First-principles data

Compound, Symmetry, Theory, Remark, Result
Al3FeO6, "Pna21, #33", r2SCAN+U, -, unit-cell volume 378.4 Å³; number of formula units Z 4
As2CaCu2, "P4/nmm, #129", DFT-r2SCAN, -, unit-cell volume (Z = 2) 175.8 Å³
C8F12PtS4, "P21/c, #14", r2SCAN+D4, -, unit-cell volume 724.5 Å³; number of atoms in the cell 50
InAlSnO5, P2/m, r2SCAN+rVV10, -, unit-cell volume (Z = 4) 395.2 Å³; volume per atom 12.35 Å³
Li2MgSe4Si, "I-42m, #121", OFR2, -, unit-cell volume 365.7 Å³; number of formula units Z 2
YCrO4, I41/amd, PET-OMat-S (machine-learned potential), -, unit-cell volume (24 atoms) 324.8 Å³
AgLa2Sn3, "Cm, #8", DFT-PBEsol, -, unit-cell volume 317.5 Å³; number of atoms in the cell 12
Zr5SSe9, Cm, r2SCAN+D3(BJ), -, unit-cell volume 758.2 Å³; number of formula units Z 2
OPdSc3, "Cmcm, #63", DFT-r2SCAN, -, unit-cell volume 330.6 Å³; number of atoms in the cell 20
FGaS, "R3m, #160", rVV10, -, "unit-cell volume (hexagonal axes, 9 atoms) 174.8 Å³"
ytterbium oxyselenide (Yb2O2Se), "P-3m1, #164", DFT-PBEsol, doubtful, unit-cell volume 81.96 Å³; number of atoms in the cell 5
FePbPdSn3, "C2, #5", SevenNet-0 (machine-learned potential), -, unit-cell volume 257.8 Å³; number of atoms in the cell 12